Calculated properties

[r2SCAN and r2SCAN+rVV10] rhombohedral tungsten ditelluride (R3m) (remark: signs depend on the cell's orientation): electronic EO coefficient r33^el = 1.92 pm/V, electronic EO coefficient r22^el = 0.36 pm/V, electronic EO coefficient r51^el = 0.16 pm/V, electronic EO coefficient r13^el = 0.07 pm/V
[r2SCAN] monoclinic RbCoIrS3 (P21/m): modulus of the cobalt nuclear quadrupole coupling e²Qq/h = 52.5 MHz, highest ν_NQR(Co) = 11.1 MHz